With r2SCAN, we obtain for YGaAl (Pnma) a permittivity at 633 nm (ε1) of 4.7 and a permittivity at 633 nm (ε2) of 23.
Calculations on Cu₂Au₂Sn (P4/mbm) with r2SCAN yield a permittivity at 633 nm (ε1) of -16 and a permittivity at 633 nm (ε2) of 17.
Calculations on LaCu4Zn2 (I4/mmm) with r2SCAN yield a permittivity at 633 nm (ε1) of -8.4 and a permittivity at 633 nm (ε2) of 21.
With r2SCAN, we obtain for La₂AgGa₇ (P4̄m2) a permittivity at 633 nm (ε1) of -2.1 and a permittivity at 633 nm (ε2) of 29.
With r2SCAN, we obtain for TaVMo₃ (Cmcm) a permittivity at 633 nm (ε1) of -1.8 and a permittivity at 633 nm (ε2) of 29.
Calculations on MgCu₂Zn₃ (Cmcm) with r2SCAN yield a permittivity at 633 nm (ε1) of -21 and a permittivity at 633 nm (ε2) of 22.
Calculations on YbPdGe2 (Immm) with r2SCAN yield a permittivity at 633 nm (ε1) of -2.5 and a permittivity at 633 nm (ε2) of 18.
Calculations on Au5Sn (Cmmm) with r2SCAN yield a permittivity at 633 nm (ε1) of -18 and a permittivity at 633 nm (ε2) of 15.
Calculations on SrPdZn4 (Pmma) with r2SCAN yield a permittivity at 633 nm (ε1) of -12 and a permittivity at 633 nm (ε2) of 10.
Calculations on AuSc₆Se₅ (C2/m) with r2SCAN yield a permittivity at 633 nm (ε1) of -3.4 and a permittivity at 633 nm (ε2) of 8.5.
With r²SCAN+rVV10, we obtain for La₃CSb (Pm3̄m) a permittivity at 633 nm (ε1) of 2.7 and a permittivity at 633 nm (ε2) of 4.8.
Calculations on AgAl₂ (P3m1) with r2SCAN yield a permittivity at 633 nm (ε1) of -29 and a permittivity at 633 nm (ε2) of 25.